Calculated properties

- Sr₄InO₅ [I4, #79]: r2SCAN+rVV10, for the best-conducting or the mean polarisation photon energy for an interband contribution of 1 to the imaginary permittivity (light polarized along the best-conducting direction or polarization-averaged) 3.06 eV, energy of the lowest-lying plasmon mode for the most conducting or the mean polarization 1.51 eV